Simulation summary

| formula | space group | case | method | PL band width W(300 K) for electron capture by the -2 state [eV] |
|---|---|---|---|---|
| pyrochlore yttrium pyrogermanate | No. 227 | Y vacancy (V_Y) | r2SCAN with HSE06 band edges | 0.71 |